First-principles data

1. TiTa3N6 (C2): PET-MAD, harmonic, on a structure that the potential relaxed and DFT didn't ratio of the lowest phonon gap's upper edge to its lower (1 if there is no gap) by a learned potential 1.07, zero-point energy by a learned potential 65.5 meV per atom, vibrational entropy at 298 K by a learned potential 205 J/(mol K)
2. PbReO$_{3}$F$_{3}$ (#146): a learned potential, harmonic, on a structure that the potential relaxed and DFT didn't ratio of the lowest phonon gap's upper edge to its lower (1 if there is no gap) by a learned potential 1.05, zero-point energy by a learned potential 61.0 meV per atom, vibrational entropy at 298 K by a learned potential 214.4 J/(mol K)
3. CrNbO$_{4}$ (#113): a learned potential, harmonic, on a structure that the potential relaxed and DFT didn't ratio of the lowest phonon gap's upper edge to its lower (1 if there is no gap) by a learned potential 1, zero-point energy by a learned potential 74.6 meV per atom, vibrational entropy at 298 K by a learned potential 96.0 J/(mol K)
4. Ag$_{4}$NiTe$_{4}$ (#2): PET-MAD, harmonic, on a structure that the potential relaxed and DFT didn't ratio of the lowest phonon gap's upper edge to its lower (1 if there is no gap) by a learned potential 1.15, zero-point energy by a learned potential 17.8 meV per atom, vibrational entropy at 298 K by a learned potential 435.6 J/(mol K)
5. CoNi$_{5}$Si$_{3}$ (#38): a learned potential, harmonic, on a structure that the potential relaxed and DFT didn't ratio of the lowest phonon gap's upper edge to its lower (1 if there is no gap) by a learned potential 1, zero-point energy by a learned potential 45.0 meV per atom, vibrational entropy at 298 K by a learned potential 224.1 J/(mol K)
6. Lu$_{2}$Ta$_{3}$N$_{4}$ (#194): a learned potential, harmonic, on a structure that the potential relaxed and DFT didn't ratio of the lowest phonon gap's upper edge to its lower (1 if there is no gap) by a learned potential 2.24, zero-point energy by a learned potential 61.1 meV per atom, vibrational entropy at 298 K by a learned potential 198.9 J/(mol K)
7. La$_{2}$SnO$_{4}$ (#15): PET-MAD, harmonic, on a structure that the potential relaxed and DFT didn't ratio of the lowest phonon gap's upper edge to its lower (1 if there is no gap) by a learned potential 1, zero-point energy by a learned potential 47.0 meV per atom, vibrational entropy at 298 K by a learned potential 189.0 J/(mol K)
8. Rh$_{2}$Al$_{2}$Bi (#164): PET-MAD, harmonic, on a structure that the potential relaxed and DFT didn't ratio of the lowest phonon gap's upper edge to its lower (1 if there is no gap) by a learned potential 1, zero-point energy by a learned potential 36.6 meV per atom, vibrational entropy at 298 K by a learned potential 161.0 J/(mol K)
9. CoZn$_{2}$In (#113): PET-OMat, harmonic, on a structure that the potential relaxed and DFT didn't ratio of the lowest phonon gap's upper edge to its lower (1 if there is no gap) by a learned potential 1.04, zero-point energy by a learned potential 26.2 meV per atom, vibrational entropy at 298 K by a learned potential 152.8 J/(mol K)
10. YNiC$_{2}$ (#38), element: Y: a learned potential, harmonic, on a structure that the potential relaxed and DFT didn't ratio of the lowest phonon gap's upper edge to its lower (1 if there is no gap) by a learned potential 1.09, zero-point energy by a learned potential 75.1 meV per atom, vibrational entropy at 298 K by a learned potential 76.0 J/(mol K), mean frequency of Y's vibrations by a learned potential 166 cm⁻¹, root-mean-square displacement of Y along one axis at 298 K by a learned potential 0.063 Å
11. YCrWO$_{6}$ (#149): a learned potential, harmonic, on a structure that the potential relaxed and DFT didn't ratio of the lowest phonon gap's upper edge to its lower (1 if there is no gap) by a learned potential 1.19, zero-point energy by a learned potential 71.9 meV per atom, vibrational entropy at 298 K by a learned potential 162.0 J/(mol K)
12. YCdGa$_{3}$ (#119), element: Y: a learned potential, harmonic, on a structure that the potential relaxed and DFT didn't ratio of the lowest phonon gap's upper edge to its lower (1 if there is no gap) by a learned potential 1.33, zero-point energy by a learned potential 23.3 meV per atom, vibrational entropy at 298 K by a learned potential 206.0 J/(mol K), mean frequency of Y's vibrations by a learned potential 100 cm⁻¹, root-mean-square displacement of Y along one axis at 298 K by a learned potential 0.116 Å